compound	symmetry	system	functional	remark	result
InAlPSb	Pmm2, orthorhombic	-	HSE06 hybrid DFT	-	lowest optical-branch frequency at the BZ center (negative for an imaginary mode) 37.41 cm⁻¹
Zr5Si2P2	Cmce, orthorhombic	-	r2SCAN meta-GGA	-	bulk elastic modulus 144 GPa
Rb2La2US6	C2/m, monoclinic	-	r²SCAN+rVV10	-	main component V_zz of the EFG tensor at Rb -4.28 ×10²¹ V/m²; η of the EFG at Rb 0.12; absolute value of the nuclear quadrupole coupling constant of rubidium 13.8 MHz; maximum rubidium nuclear quadrupole resonance (NQR) frequency 6.92 MHz; main component V_zz of the EFG tensor at La 8.34 ×10²¹ V/m²; η of the EFG at La 0.02
Ti3Te4	C2/m, monoclinic	dilute-limit Mn incorporation	r²SCAN+rVV10	it replaces Ti; with a chemical potential of -0.99 eV for the replaced atom	heat of solution with respect to the pure elemental solute -0.44 eV
C12H12CoN4O4	C2/c	-	r²SCAN+rVV10	-	E_form -0.33 eV atom⁻¹
InGa2AlSe6	C2/c, monoclinic	-	r²SCAN+rVV10	-	energy spacing of the two uppermost valence bands 0.06 eV
Sr6TiRu2O12	C2/m, monoclinic	-	r2SCAN meta-GGA	-	average vibrational frequency of the strontium atoms 136 cm⁻¹; average vibrational frequency of the titanium atoms 306 cm⁻¹; average vibrational frequency of the ruthenium atoms 267 cm⁻¹; average vibrational frequency of the oxygen atoms 379 cm⁻¹
Sc2PbSnO6	R3, rhombohedral	+2% biaxial strain in the (0001) plane	DD-r²SCANH	-	computed electronic band gap 4.09 eV
NdCu4Au	F-43m, cubic	-	r2SCAN meta-GGA	-	unscreened Drude plasma energy 3.28 eV; lowest volume plasmon energy E_p 10.99 eV; α_s (opaque sample) 40 %; T_lum (film thickness 10 nm) 21 %; avg. Im ε_inter for λ from 800 to 2500 nm 41
SrCd2ZnSe4	I-4, tetragonal	-	HSE06 hybrid DFT	-	computed electronic band gap 2.12 eV
Ba2HfTiO6	P4mm	holes	r²SCAN + SOC	-	thermopower at 900 K for a doping level of 1e+18 cm⁻³ 779 μV K⁻¹; thermopower at 900 K for a doping level of 1e+19 cm⁻³ 581 μV K⁻¹; thermopower at 900 K for a doping level of 1e+20 cm⁻³ 384 μV K⁻¹; thermopower at 900 K for a doping level of 1e+21 cm⁻³ 197 μV K⁻¹
SrLaFeO4	I4mm, tetragonal	-	r²SCAN+U	-	G 77.0 GPa; elastic modulus (E) 198 GPa; lateral contraction ratio ν 0.28; crystallographic density D_x 6.04 g cm⁻³; bulk modulus of elasticity 150 GPa; universal anisotropy index A^U 0.06
LaY3Co8	R3m	-	r2SCAN meta-GGA	-	La 5d electron count per atom (filled states) 2.8; mean energy of the filled lanthanum 5d states measured from the Fermi level -2.47 eV; La 4f electron count per atom (filled states) 0.3; mean energy of the filled lanthanum 4f states measured from the Fermi level -1.64 eV; Y 4d electron count per atom (filled states) 2.3; mean energy of the filled yttrium 4d states measured from the Fermi level -2.45 eV
CaNiAgGe(100) slab	P4/nmm, tetragonal	3.9 Å film	HSE06 hybrid DFT	-	vacuum work function 3.91 eV
BaCa2SeO6	R-3, rhombohedral	+2% biaxial strain in the (0001) plane	PET-OMat-S (machine-learned potential)	-	volume per atom 15.3 Å3/atom
Rb6Br2Cl3F	C2/m, monoclinic	-	r²SCAN+rVV10	-	Rb 4p electron count per atom (filled states) 6.0; occupied Rb 4p band center relative to the valence band maximum -8.57 eV; Br 4p electron count per atom (filled states) 5.8; occupied Br 4p band center relative to the valence band maximum -0.32 eV; Cl 3p electron count per atom (filled states) 5.8; occupied Cl 3p band center relative to the valence band maximum -0.66 eV
YAg2Zn4	I4/mmm, tetragonal	-	r2SCAN meta-GGA	-	bulk elastic modulus 94 GPa
MnOF	Imma, orthorhombic	-	r²SCAN+U	-	maximum local spin magnetic moment μ_spin within a sphere 3.29 Bohr magnetons
AlSe	P63/mmc, hexagonal	-	HSE06 + SOC	-	intrinsic a-axis conductivity normalised by the relaxation time τ at 900 K 0.00013 ×10¹⁸ per Ω m s; undoped electrical conductivity over relaxation time along the c axis at 900 K 0.00028 ×10¹⁸ per Ω m s
TaW	Fd-3m, cubic	at 600 K	r2SCAN meta-GGA	-	median MFP of heat-carrying phonons 57 nm; median speed of heat-carrying phonons 2.4 km/s; median lifetime of heat-carrying phonons 22 ps
VCuGa2	P4/mmm	Pd substituting for Cu, 1 in 8	r2SCAN meta-GGA	-	lattice parameter a 3.863 Å; unit-cell edge length c 3.608 Å; mean distance between the dopant and its 12 nearest neighbours 2.698 Å; per-atom volume change ΔV/V_0 0.934 %
Nb3Mn8Ga	P3m1, trigonal	-	r2SCAN meta-GGA	metallic, and in good metals electrons carry most of the heat	Pugh's ratio B/G 1.08; speed of sound (longitudinal) 5.08 km/s; speed of sound (transverse waves) 3.27 km/s; average sound velocity 3.59 km/s; Debye characteristic temperature 440 K; minimum lattice thermal conductivity κ_min 1.1 W m⁻¹ K⁻¹
Ba6ZrS8	Fm-3m, cubic	-	r2SCAN meta-GGA	-	static k value 13.0
Fe2Rh6Ir	C2/m, monoclinic	-	r2SCAN meta-GGA	-	ω_p 4.12 eV; v_F,rms 2.87 ×10⁵ m/s; bulk resistivity × electron mean free path 9.29 ×10⁻¹⁶ Ω m²; min. plasma freq. 2.53 eV; maximum Drude plasma frequency 5.73 eV; ρλ along the most favorable axis 5.21 ×10⁻¹⁶ Ω m²
doubly ordered perovskite NaYNiWO6	-	-	r²SCAN+U	-	m_h at 5° to the (001) plane normal 3.0 m_0; effective mass of holes in the b direction 8.7 m_0; valence-band hole effective mass at an angle of 5° to a 13 m_0
Ti2NiAl3	P63/mmc	-	r2SCAN meta-GGA	-	bulk elastic modulus 133 GPa
RbNiNpS4	P21/m, monoclinic	-	r2SCAN meta-GGA	-	nearest-neighbour Ni–S distance 2.16 Å; nearest-neighbour Np–S distance 2.60 Å; nearest-neighbour Rb–S distance 3.26 Å
Mg2YIr2	I4/mmm, tetragonal	on the lattice of Mg2YFe2	HSE06 hybrid DFT	without LO-TO splitting	ω_max(Γ) 307 cm⁻¹
Rb2AcNpSe4	P2/m, monoclinic	-	r²SCAN+rVV10 shifted to the HSE06 gap	-	computed excess of the optical onset over the energy gap 0.08 eV; direct absorption edge (α = 10 μm⁻¹) 2.81 eV; direct optical absorption coefficient α at λ = 589 nm 1.5 per μm; ideal PCE at 0.5 μm absorber thickness (direct transitions only) 20.1 %
Ca2ZnAl7	P4mm, tetragonal	-	r2SCAN meta-GGA	-	nearest-neighbour Zn–Al distance 2.46 Å; shortest Al–Al distance 2.55 Å; nearest-neighbour Ca–Al distance 3.24 Å
Co5Pt4	I4/mmm, tetragonal	-	r2SCAN meta-GGA	-	E_form -0.11 eV atom⁻¹
RbKNa2Te2	P4mm, tetragonal	-	r²SCAN+rVV10 shifted to the HSE06 gap	-	static index of refraction (electronic only) 2.03; high-frequency relative permittivity 4.14; refractive index at a wavelength of 589 nm 2.17; optical birefringence (λ → ∞) 0.025; optical anisotropy Δn (589 nm) 0.031; Abbe number V_d 9.5